Simulation summary

Compound, Symmetry, Method, Result
triclinic MgO6SSr2, "P-1, triclinic", DFT (r2SCAN), cell volume 261.8 Å³; number of formula units Z 2
Cd2Mg3S3Se2, R3m, DFT (PBEsol), cell volume (hexagonal axes) 742.4 Å³; number of formula units Z 3
trigonal Co3Ni2Pd, "P3m1, trigonal", DFT (r2SCAN), cell volume (Z = 1) 69.02 Å³
full-Heusler AlCo2Mn, -, OFR2, cell volume 178.0 Å³; number of atoms in the cell 16; volume per atom 11.13 Å³